Hg3SnF6 in R-3 | rev-vdW-DF2 | density: 7.59 g/cm³